Crystal  Space group  Functional  Result
P2Te  P2_1/m, monoclinic  BEEF-vdW  cell volume 156.4 Å³; number of formula units Z 2
La2Pd3Cd14  R-3m  DFT-r2SCAN  unit cell volume (hexagonal axes, Z = 3) 1222 Å³
CuAl3W10Ti2  Fmm2, orthorhombic  DFT-r2SCAN  conventional cell volume 978.1 Å³; number of formula units Z 4
NbW5  C2/m  DFT-r2SCAN  conventional cell volume (Z = 2) 194.3 Å³; volume per atom 16.19 Å³
Cs4NCl  P-43m, cubic  DFT-PBEsol  unit cell volume (6 atoms) 369.2 Å³; volume per atom 61.54 Å³
C6H6S5  P2_1/c, monoclinic  r²SCAN+rVV10  unit cell volume 879.2 Å³; number of atoms in the cell 68
CH3N3O2S  P-1, triclinic  r²SCAN+D3(BJ)-ATM  volume of the conventional unit cell (Z = 2) 224.5 Å³
ordered Sn0.125Si0.875  Cm, monoclinic  DFT-PBEsol  volume of the unit cell 345.1 Å³; number of atoms in the cell 16
Ti3B4C  R-3m, rhombohedral  DFT-r2SCAN  unit-cell volume (hexagonal axes, Z = 3) 214.3 Å³
Zn26Sr40Ba9  P2/m, monoclinic  DFT-r2SCAN  cell volume V (Z = 1) 3130 Å³
SiC  Pmma, orthorhombic  RPBE  cell volume V (Z = 2) 43.81 Å³
Al3In2BN6  P3m1, trigonal  DFT-PBE  cell volume (12 atoms) 139.3 Å³; volume per atom 11.61 Å³
LuScS2Br2  Pmm2  HSE06+D3  unit cell volume (Z = 1) 166.6 Å³; volume per atom 27.76 Å³
Bi2Ge3O9  P6_3/m, hexagonal  DFT-r2SCAN  cell volume V (Z = 2) 420.6 Å³
Sn3CGe2  P3m1, trigonal  DFT-PBEsol  cell volume V 144.9 Å³; number of atoms in the cell 6
ferroelectric LiTaO3  R3c  LAK  volume of the conventional unit cell (hexagonal axes) 321.5 Å³; number of formula units Z 6
SnCl4  P-43m, cubic  DFT (LDA)  cell volume (Z = 1) 131.7 Å³; volume per atom 26.34 Å³
SnSi2Ge3  Cm, monoclinic  PET-OMAD-S (machine-learned potential)  unit cell volume (Z = 2) 281.1 Å³
NiAs-type BeSe  -  r²SCANh  volume of the unit cell (Z = 2) 59.04 Å³
ReSi7O16  P1, triclinic  DFT-r2SCAN  cell volume 372.0 Å³; number of formula units Z 1
Zr2Y17N21  P4/mmm, tetragonal  DFT-r2SCAN  volume of the conventional unit cell (40 atoms) 586.8 Å³; volume per atom 14.67 Å³
Al2AgPdTi2  P-6m2, hexagonal  DFT-PBEsol  unit cell volume (6 atoms) 93.19 Å³; volume per atom 15.53 Å³
InGaO3  R3c  PET-MAD-S 1.6+D3(BJ) (machine-learned potential)  unit-cell volume (hexagonal axes) 326.8 Å³; number of formula units Z 6
GaNi2Ba  R-3m, rhombohedral  DFT-PBEsol  unit cell volume (hexagonal axes, Z = 3) 244.9 Å³; volume per atom 20.41 Å³